Calculated properties

Hf3TiO8 in P-43m by MACE-MPA-0 (machine-learned potential) → conventional cell volume 130.6 Å³, number of formula units Z 1
FeCo<sub>2</sub>Sn<sub>3</sub> in No. 65 by MACE-MPA-0 (machine-learned potential) → unit cell volume 207.0 Å³, number of formula units Z 2, volume per atom 17.25 Å³
Y2Zr2O7 in Fd-3m by SevenNet-0+D3(BJ) (machine-learned potential) → unit cell volume (88 atoms) 1172 Å³
MnCoPt<sub>6</sub> in No. 99 by SevenNet-l3i5 (machine-learned potential) → unit cell volume (8 atoms) 119.7 Å³
La<sub>2</sub>Ir<sub>3</sub>CuAs<sub>4</sub> in No. 115 by r2SCAN → cell volume 187.9 Å³, number of atoms in the cell 10
ZrTi<sub>3</sub>Si<sub>8</sub> in No. 21 by PBEsol → volume of the unit cell 347.0 Å³, number of formula units Z 2
D022 VNi<sub>3</sub> by r2SCAN0 → cell volume V 87.28 Å³, number of atoms in the cell 8, volume per atom 10.91 Å³
Cr<sub>3</sub>Sn in No. 223 by PET-OMAD-S (machine-learned potential) → cell volume 105.8 Å³, number of formula units Z 2